Calculated properties

Q: What does DFT (r2SCAN) give for Lu3Au3Sb4 [I-43d]?
A: The elastic modulus c11 is 146 GPa, the elastic modulus c12 is 62.1 GPa and the elastic modulus c44 is 40.9 GPa.